A zirconium monovacancy neighboring fluorine on the oxygen site (VZr–FO) in ZrHfO4 (Pc, #7) (compositionally ordered alloy) was studied in DFT-HSE06 (remark: F_O–v_Zr can rearrange into a lower defect; shallow levels aren't counted), where its lowest stable charge equals -3 e.

Ba on Hf's site next to a vacancy of O in monoclinic HfO2 (P21/c) was studied in DFT-HSE06 (remark: shallow levels aren't counted), where its lowest stable charge equals -3 e.

Within DFT-HSE06, a zinc–selenium divacancy (VZn–VSe) in ZnSe (remark: shallow levels aren't counted) is found to have a lowest stable charge of -2 e.

Hydrogen in an interstitial position neighboring arsenic on the silicon site (H_i–As_Si) in zincblende SiGe (compositionally ordered alloy) was studied in DFT-HSE06 (remark: As_Si–H_i(0) can rearrange into a lower defect; As_Si–H_i can rearrange into a lower defect; shallow levels aren't counted), where its lowest stable charge equals 0 e.

Within DFT-HSE06, indium on the tin site neighboring gallium on the tin site (InSn–GaSn) in rutile SnO2 (remark: shallow levels aren't counted) is found to have a lowest stable charge of -2 e.

Within DFT-HSE06, Hf on Si's site next to a vacancy of Si in α-quartz SiO2 (P3221) (remark: Hf_Si–v_Si(-4) can rearrange into a lower defect; Hf_Si–v_Si(-4) has rearranged away from the named sites; Hf_Si–v_Si(-4) may not be converged; Hf_Si–v_Si can rearrange into a lower defect; shallow levels aren't counted) is found to have a lowest stable charge of -4 e.

Gallium on the indium site neighboring carbon on the oxygen site (GaIn–CO) in bixbyite In2O3 (Ia-3, #206) was studied in DFT-HSE06 (remark: shallow levels aren't counted), where its lowest stable charge equals 2 e.

Within DFT-HSE06, silicon on the lanthanum site neighboring hafnium on the lanthanum site (SiLa–HfLa) in hexagonal La2O3 (remark: Hf_La–Si_La(-2) has rearranged away from the named sites; the host may rearrange around Hf_La–Si_La(-2); shallow levels aren't counted) is found to have a lowest stable charge of -2 e.